First-principles data

formula; space group; functional; remark; result; measured
1T'-MoTe2(001)/monoclinic ZrO2(11-1) stack; -; r2SCAN+rVV10 with HSE06 band edges; this method failed a lab check: a barrier's change between two metals on one substrate; "electron barrier 2.50 eV; hole barrier 2.70 eV"; -
monoclinic K3Y2BiO6; C2/m; r²SCAN; -; "electrons per atom (filled shells, K 3p) 5.9; band centre from the valence band top (filled shells, K 3p) -12.98 eV; electrons per atom (filled shells, Y 4d) 1.2; band centre from the valence band top (filled shells, Y 4d) -2.52 eV; electrons per atom (filled shells, Bi 6s) 1.8; band centre from the valence band top (filled shells, Bi 6s) -8.24 eV"; -
hexagonal Sc3Zr3MnSb2; P-62m; r²SCAN; -; "elastic constant (C11) 148 GPa; elastic constant (C12) 71.8 GPa; elastic constant (C13) 61.8 GPa; elastic constant (C33) 75.3 GPa; elastic constant (C44) 58.8 GPa"; -
cubic FrK2Sb; Fm-3m; HSE; -; calculated band gap 1.41 eV; -
rhombohedral MgBe4SSe4; R3m; GW (G0W0@r2SCAN); -; calculated band gap 3.44 eV; -
monoclinic LaCoN3; C2/m; r²SCAN; -; electron effective mass 1.90 m_e; -
2H delafossite copper(I) gallium oxide; -; r²SCAN; -; "density 6.27 g/cm³; energy above competing phases -7 meV/atom"; CuGaO2 (R-3m): density 6.034 g/cm³ (X-ray)
orthorhombic Hf3RhCu2; Cmmm; r²SCAN; -; "permittivity at 633 nm (ε1) -6.6; permittivity at 633 nm (ε2) 15"; -
monoclinic Mg2Si2As3P; C2; r²SCAN; -; "Fröhlich coupling α of the electrons 0.25; binding of the electrons' large polaron 11.7 meV; mass of the electrons' large polaron 0.366 mₑ; Fröhlich coupling α of the holes 0.26; binding of the holes' large polaron 12.0 meV"; -
Ba2Ge2BN; Imm2; r2SCAN+rVV10; -; "mean surface energy of the equilibrium shape 0.38 J/m²; share of the equilibrium shape on its main form of face 73 %; flatness of the equilibrium shape 5; elongation of the equilibrium shape 1.22; sphericity of the equilibrium shape 0.59; formation energy of a 5 nm particle -0.818 eV per atom"; -
hexagonal SrIn2P2; P6_3/mmc; r2SCAN+rVV10 and r2SCAN; -; mean longitudinal polar phonon 37 meV; -
tetragonal Zr2Pd9In; P4/mmm; r²SCAN; -; "field gradient Vzz (In) 0.78 ×10²¹ V/m²; field gradient's asymmetry (In) 0.00; quadrupole coupling size (In) 14.6 MHz; highest NQR line (In) 2.44 MHz"; -